crystal & symmetry & method & remark & result \\
\hline
Ba3Ti2SnO9 & Pmm2 & rigid-ion Morse (force field) & doubtful & cell volume V 198.6 Å³; number of formula units Z 1 \\
Ag1 In2 P1 S2 & I-4m2, No. 119 & r2SCAN+rVV10 & - & cell volume V (12 atoms) 296.2 Å³ \\
Co-Pt-Ni compound Co$_3$PtNi$_4$ & Cm, No. 8 & PET-OMat-S (machine-learned potential) & - & cell volume V 184.4 Å³; number of formula units Z 2 \\
La-Ag compound LaAg$_4$ & I4/mmm, No. 139 & PET-OMat-S (machine-learned potential) & - & cell volume V (Z = 2) 223.8 Å³; volume per atom 22.38 Å³ \\
calcium iridium nickel phosphide (CaIrNiP$_2$) & I-4m2, No. 119 & optB88-vdW & - & cell volume V 156.5 Å³; number of atoms in the cell 10 \\
Lu6Co7Ni5 & R-3m & DFT (r2SCAN) & - & cell volume V (hexagonal axes, 54 atoms) 787.9 Å³ \\
magnesium aluminum telluride (MgAl$_2$Te$_4$) & Fd-3m, No. 227 & r2SCAN+rVV10 & - & cell volume V (56 atoms) 1607 Å³; volume per atom 28.69 Å³ \\
Na-Ra-Bi compound NaRaBi & P-62m, No. 189 & r2SCAN+rVV10 & - & cell volume V 349.3 Å³; number of formula units Z 3; volume per atom 38.81 Å³ \\
barium nickel arsenide (BaNi$_2$As$_4$) & Immm, No. 71 & DFT (r2SCAN) & - & cell volume V 294.7 Å³; number of atoms in the cell 14 \\
Ni4SeO3 & I-42m & HISS & - & cell volume V (16 atoms) 187.0 Å³ \\
Ta-Nb-Cr compound TaNb$_3$Cr$_3$ & P6mm, No. 183 & DFT (r2SCAN) & - & cell volume V (Z = 1) 108.0 Å³ \\
calcium carbonate & P2$_1$3, No. 198 & DFT (PBE) & - & cell volume V 257.6 Å³; number of atoms in the cell 20 \\
thallium indium neptunium iodide (Tl$_2$InNpI$_6$) & R3, No. 146 & r2SCAN+U & - & cell volume V (hexagonal axes) 1447 Å³; number of formula units Z 3; volume per atom 48.22 Å³ \\
Ba-Pd-Cd compound Ba$_3$PdCd$_3$ & Imm2, No. 44 & DFT (PBEsol) & - & cell volume V 471.9 Å³; number of atoms in the cell 14; volume per atom 33.71 Å³ \\
Ruddlesden–Popper NaNdTiO$_4$ & P4/nmm, No. 129 & DFT (r2SCAN) & - & cell volume V 180.2 Å³; number of formula units Z 2 \\
Ge1 Se2 Zn1 & P3m1, No. 156 & rev-vdW-DF2 & - & cell volume V 93.93 Å³; number of formula units Z 1; volume per atom 23.48 Å³ \\